Calculated properties

GaAlSb2 (space group P-4m2) | SevenNet-0 (machine-learned potential) | volume of the unit cell: 120.8 Å³ | number of formula units Z: 1
RbKCsRhH6 (space group P3m1) | DFT-PBEsol | volume of the unit cell: 223.1 Å³ | number of atoms in the cell: 10 | volume per atom: 22.31 Å³
Cu₄In₃AuSn₄ (space group I4̄2m) | SevenNet-0 (machine-learned potential) | volume of the unit cell: 518.5 Å³ | number of formula units Z: 2 | volume per atom: 21.61 Å³
YSc4Ni5 (space group P4/mmm) | DFT (r2SCAN) | volume of the unit cell: 162.4 Å³ | number of formula units Z: 1 | volume per atom: 16.24 Å³
CoPtNi₆ (space group P4/mmm) | PET-OMat-S (machine-learned potential) | volume of the unit cell: 91.71 Å³ | number of atoms in the cell: 8
InGaAlP₃ (space group P6₃mc) | DFT-PBEsol | volume of the unit cell: 263.0 Å³ | number of formula units Z: 2
CaF2-type cobalt disilicide | CHGNet 0.3.0 (machine-learned potential) | volume of the unit cell (12 atoms): 154.3 Å³ | volume per atom: 12.86 Å³
Ga2S3 (space group R-3c) | PET-OMAD-S (machine-learned potential) | volume of the unit cell (hexagonal axes): 539.8 Å³ | number of formula units Z: 6
Zn3BeS4 (space group P-43m) | r²SCAN+rVV10 | volume of the unit cell (Z = 1): 144.0 Å³
CdHg2Te3 (space group Cmc21) | r²SCAN0 | volume of the unit cell: 833.2 Å³ | number of formula units Z: 4
Fe₄Co (space group I4/mmm) | SevenNet-l3i5 (machine-learned potential) | volume of the unit cell (10 atoms): 118.0 Å³ | volume per atom: 11.80 Å³
Hf2ZrPbB5 (space group P-6m2) | DFT (r2SCAN) | volume of the unit cell: 226.8 Å³ | number of formula units Z: 2
V3Cr3Ge2 (space group R32) | DFT-PBEsol | volume of the unit cell (hexagonal axes): 293.3 Å³ | number of formula units Z: 3
Ti4C3N (space group Pm-3m) | PET-OMAD-S (machine-learned potential) | volume of the unit cell: 77.72 Å³ | number of formula units Z: 1
ZrTe5 (space group Cmcm) | rev-vdW-DF2 | volume of the unit cell (Z = 4): 803.2 Å³
vacancy-ordered double perovskite caesium hexachloroplatinate | CHGNet 0.3.0 (machine-learned potential) | volume of the unit cell: 1142 Å³ | number of atoms in the cell: 36